Simulation summary

With r2SCAN, we obtain for a pair of Nb_Sr and Sr_Nb antisite defects in NbSrF7 in No. 11 (charge: 0) an antisite pair formation energy (nearby sites) of 5.60 eV.

Calculations on Al and V on each other's sites in V7Al45 in C2/m (charge: 0) with r2SCAN yield an antisite pair formation energy (nearby sites) of 0.82 eV.

Calculations on a pair of Mo_Pt and Pt_Mo antisite defects in PtMo in No. 51 (charge: 0) with r2SCAN yield an antisite pair formation energy (nearby sites) of 1.04 eV.

With r2SCAN+rVV10, we obtain for Sb and Sc on each other's sites in ScSb3Te6 in R-3m (charge: 0) an antisite pair formation energy (nearby sites) of -0.18 eV.